DFT results

Mn2MoCl6 (space group Pnnm, orthorhombic) | r²SCAN+U | conventional cell volume (18 atoms) 432.4 Å³ | volume per atom 24.02 Å³